First-principles data

At the DFT (r2SCAN) level, BiNiSb (Pmn2<sub>1</sub>, orthorhombic) shows a states at the Fermi level per eV per atom of its element (Ni 3d) of 0.47, a states at the Fermi level per eV per atom of its element (Bi 6s) of 0.048, a states at the Fermi level per eV per atom of its element (Bi 6p) of 0.34, a states at the Fermi level per eV per atom of its element (Sb 5s) of 0.061 and a states at the Fermi level per eV per atom of its element (Sb 5p) of 0.40.
According to SOGGA, Cl<sub>4</sub>ORbV (C2, monoclinic) (remark: doubtful) has a mean electron effective mass of 2.65 electron masses.
At the DFT (PBEsol) level, Ba<sub>3</sub>Bi<sub>2</sub>Cl<sub>3</sub>SbSr<sub>3</sub> (Cm, monoclinic) (remark: doubtful) shows a mean electronic relative permittivity of 7.742 and a long-wavelength refractive index (mean over directions) of 2.782.
At the r²SCAN+D3(BJ)-ATM level, CdMg<sub>2</sub>Se<sub>4</sub>Zn (Cm, monoclinic) shows a hole mass (harmonic mean over directions) of 0.462 m_e.
At the r²SCAN+U+rVV10 and HSE06 level, FeCl3 (P312) shows an electronic permittivity of 4.03, an ionic permittivity of 4.30, a refractive index of 2.01, a birefringence of 0.284, a reflectance below the gap of 0.112 and an electronic polarisability of 11.1 Å³ per formula unit.
At the DFT (r2SCAN) level, As<sub>2</sub>Ni<sub>7</sub>V (I4/mmm, tetragonal) shows an elastic constant (C11) of 236 GPa, an elastic constant (C12) of 150 GPa, an elastic constant (C13) of 164 GPa, an elastic constant (C33) of 241 GPa, an elastic constant (C44) of 103 GPa and an elastic constant (C66) of 88.3 GPa.
According to DFT (r2SCAN), AgIn<sub>2</sub>La (I4/mmm, tetragonal) has a colour CIELAB (L*) of 85, a colour CIELAB (a*) of -2, a colour CIELAB (b*) of 7 and a colour CIELAB (C*) of 7.
According to hybrid DFT (HSE06), BaLa(BO3)2 (R-3) has a theoretical band gap of 0.00 eV.
According to DFT (LDA), MoPd<sub>2</sub>Ti<sub>3</sub> (P-3m1, trigonal) has a density of states within about 0.4 eV of the Fermi level of 1.023 states/eV per atom.
At the DFT (r2SCAN) level, CaLa<sub>2</sub>Pd<sub>3</sub> (P4/mmm, tetragonal) shows a colour CIELAB (L*) of 77, a colour CIELAB (a*) of -2, a colour CIELAB (b*) of 6 and a colour CIELAB (C*) of 7.
According to r²SCAN+rVV10 with HSE06 band edges, Fd-3m Gd<sub>2</sub>Ti<sub>2</sub>O<sub>7</sub>(110) contacted by P2<sub>1</sub>/m NbSe<sub>3</sub>(001) (remark: this method failed a lab check: a barrier's change between two metals on one substrate; 4f levels left out) has an electron barrier of 0.477 eV and a hole barrier of 4.01 eV.
At the DFT (r2SCAN) level, AlNi<sub>6</sub>Ti (P4/mmm, tetragonal) shows a states at the Fermi level per eV per atom of its element (Ti 3d) of 0.16, a states at the Fermi level per eV per atom of its element (Ni 3d) of 0.67 and a states at the Fermi level per eV per atom of its element (Al 3p) of 0.081.
At the r²SCAN+rVV10 level, Co<sub>2</sub>Se<sub>3</sub>Zr (P2<sub>1</sub>/m, monoclinic) shows a density of 5.81 g/cm³, an energy above competing phases of 87 meV/atom, a cohesive energy of 4.81 eV/atom and a states at Fermi level of 0.28 per eV per atom.
At the DFT (r2SCAN) level, Y2AuC (P63/mmc) shows a mean Bader basin volume (Y) of 15.0 Å³, a mean Bader basin volume (Au) of 31.5 Å³ and a mean Bader basin volume (C) of 20.8 Å³.
According to DFT (r2SCAN), CoRhZnZr (F-43m, cubic) has a plasma frequency of 3.14 eV, a rms Fermi velocity of 4.26 ×10⁵ m/s and a resistivity times mean free path of 23.2 ×10⁻¹⁶ Ω m².
According to DFT (r2SCAN), As<sub>2</sub>Ga<sub>5</sub>PS<sub>3</sub> (Pmm2, orthorhombic) (remark: signs depend on the cell's orientation) has a piezoelectric strain coefficient (d15) of -6.3 pC/N, a piezoelectric strain coefficient (d24) of -4.9 pC/N, a piezoelectric strain coefficient (d31) of -1.5 pC/N, a piezoelectric strain coefficient (d32) of 0.4 pC/N and a piezoelectric strain coefficient (d33) of 0.5 pC/N.